1. ordered CuS0.5Se0.5 (P4mm): rev-vdW-DF2 (remark: doubtful) conventional cell volume 71.46 Å³, number of atoms in the cell 4, volume per atom 17.86 Å³
2. M'-YTaO4: PBEsol conventional cell volume 145.3 Å³, number of formula units Z 2
3. Ba2Mg12Ag5 (R-3m): r2SCAN conventional cell volume (hexagonal axes, 57 atoms) 1355 Å³
4. ordered Sr0.5Ca0.5TiN2 (P4mm): r2SCAN conventional cell volume (8 atoms) 112.3 Å³
5. wurtzite AlAs: SevenNet-0+D3(BJ) (machine-learned potential) conventional cell volume 91.29 Å³, number of atoms in the cell 4, volume per atom 22.82 Å³
6. K3Sb (P63/mmc): BEEF-vdW conventional cell volume (8 atoms) 364.4 Å³
7. Zn2Hg3S2Te3 (Cm): r2SCAN conventional cell volume 575.7 Å³, number of formula units Z 2
8. Sm3CoPt2In3 (P-6): PBE conventional cell volume (Z = 1) 200.6 Å³
9. NaLaTi2O6 (I-42m): PBEsol conventional cell volume (20 atoms) 227.8 Å³
10. In3GaSe4 (P1): PET-MAD-S 1.6+D3(BJ) (machine-learned potential) (remark: doubtful: it relaxed to a cell whose proportions differ from the given one's by over 8%) conventional cell volume 210.9 Å³, number of formula units Z 1
11. CaMgPF (P4/nmm): SCAN+rVV10 conventional cell volume (Z = 2) 141.1 Å³, volume per atom 17.64 Å³
12. HfCoNiGa (Imm2): PBEsol conventional cell volume 106.7 Å³, number of formula units Z 2